Compound, Space group, System, Method, Remark, Result
Lu2MgHfAs4, I4/mmm, (001) surface, r2SCAN meta-GGA, -, surface energy per unit area 0.71 J/m²
monoclinic cobalt germanide (Co₇Ge), #12, "double counting: fixed, bands: pbesol, kelvin: 600", "PBEsol+DMFT at 600 K with a fixed double counting, paramagnetic", -, paramagnetic DMFT band gap 0.0 eV; DMFT quasiparticle mass enhancement m*/mb 3.32; Sommerfeld coefficient γ per formula unit from DMFT 330.5 mJ/(mol K²); largest long-lived local moment of the paramagnet along a single axis from dynamical mean-field theory 1.08 μ_B; largest equal-time local moment along one axis in DMFT 1.67 μ_B
trigonal nickel copper antimonide (NiCuSb₂), #164, -, PBEsol + spin-orbit coupling, -, λ 0.29; proportion of the total e-ph coupling strength λ carried by the three lowest-lying branches 41 %; superconducting transition temperature 0.00 K; anisotropic superconducting transition temperature 0.00 K; γ (with electron-phonon mass enhancement) 4.5 mJ/(K² mol of formula units); electronic density of states N(EF) for both spin directions 0.37 per eV per atom
monoclinic copper magnesium cobalt oxide (CuMgCoO₃), #5, -, r²SCAN+U, -, net magnetization 0.00 μ_B/atom
orthorhombic La-Pd-Al compound LaPd₃Al₂, #63, -, r2SCAN meta-GGA, -, unscreened Drude plasma frequency ħω_p 3.80 eV; smallest eigenvalue of the unscreened plasma frequency tensor 2.98 eV; ħω of the lowest plasmon 12.63 eV; localized surface plasmon resonance quality factor −ε1/ε2 at 633 nm 0.49; solar-weighted absorptance of an optically thick sample 38 %; daylight transmission at 10 nm thickness 33 %
orthorhombic rubidium niobium oxide (RbNb₃O₈), #59, -, r2SCAN meta-GGA, -, hull distance 0.0 meV per atom; atomisation energy per atom 6.41 eV per atom; crystallographic density Dx 4.20 g/cm^3
beryllium replacing gallium or indium at the interface of TiN(001) on In₀.₅Ga₀.₅As(001), -, 1.44 x 10^14 cm^-2, r2SCAN meta-GGA, the reference site may not be converged; an idealized interface; this method failed its lab check on Si and Ge, E(solute at interface) − E(solute in bulk In₀.₅Ga₀.₅As) -0.35 eV
Mg2TeS, P3m1, F on Te's site, DD-RSH-CAM, -, (-/+) CTL above the VBM 2.63 eV; (-/+) CTL below the CBM 0.46 eV
orthorhombic Ni-Au-In-Sn compound Ni₆AuIn₃Sn₂, #25, "gallium substitutional on tin (Ga_Sn) (site 1 of 2), site fraction 1/4", optB88-vdW, -, density of states N(E) averaged over approximately EF ± 0.4 eV 0.629 states/eV per atom
hexagonal La₂Pd₂GeBi, #187, -, r2SCAN meta-GGA, -, Bi 6p orbital occupancy per atom 3.6; mean energy of the filled bismuth 6p states measured from the Fermi level -2.46 eV
Ag2CdSiSe2S2, C2, -, HSE06 with independent particles, -, "electronic dielectric constant ε∞ (HSE06, IPA) 5.84; optical absorption coefficient at 248 nm (HSE06 bands) 56.55 per μm"
2H-tungsten diselenide, -, electrons in the conduction band, HSE06 + spin-orbit coupling, -, peak relaxation-time-normalized power factor at room temperature 17 ×10¹⁰ W/(m K² s); peak relaxation-time-normalized power factor at 600 K 54 ×10¹⁰ W/(m K² s); peak relaxation-time-normalized power factor at 900 K 90 ×10¹⁰ W/(m K² s)